Calculated properties

Rb$_{2}$GeTeS$_{2}$ in C2/m | r2SCAN+rVV10 | atomic volume 33.2 Å3/atom